Calculated properties

We ran r2SCAN+D3(BJ) on HfTe4Ti (C2/m, No. 12) and found that its cell volume V is 1389 Å³ and its number of formula units Z is 8.
We ran MACE-MPA-0+D3(BJ) (machine-learned potential) on HSe2Y (Pmn2_1, No. 31) and found that its conventional cell volume is 188.9 Å³ and its number of atoms in the cell is 8.
We ran r2SCAN on Cs4O12Pu3 (C2/m, No. 12) and found that its conventional cell volume (38 atoms) is 777.9 Å³.
We ran HSEsol on orthorhombic perovskite CaO3V and found that its unit cell volume (Z = 4) is 204.2 Å³.
When TiN (P-6m2) is calculated with OFR2, the cell volume (2 atoms) is 19.42 Å³.
We ran r2SCAN on C2GeSc6Si (Fm-3m, No. 225) and found that its cell volume V is 693.4 Å³, its number of atoms in the cell is 40 and its volume per atom is 17.33 Å³.
When NTh2 (R-3m, No. 166) is calculated with r2SCAN, the volume of the conventional unit cell (hexagonal axes, 9 atoms) is 212.6 Å³.
When Ir2CdGa (P4/mmm) is calculated with r2SCAN, the unit cell volume (4 atoms) is 60.63 Å³ and the volume per atom is 15.16 Å³.
We ran r2SCAN on Ni4Sn7As6 (R-3) and found that its volume of the unit cell (hexagonal axes, Z = 3) is 1019 Å³.
We ran r2SCAN+D3(BJ) on alpha-arsenic tritelluride (C2/m, No. 12) and found that its conventional cell volume is 581.6 Å³ and its number of atoms in the cell is 20.
When Re3Sn (Pm-3n, No. 223) is calculated with r2SCAN, the cell volume V (8 atoms) is 128.0 Å³.
We ran HSE06 on FeIrTa3V3 (R3, No. 146) and found that its cell volume (hexagonal axes, Z = 3) is 351.2 Å³.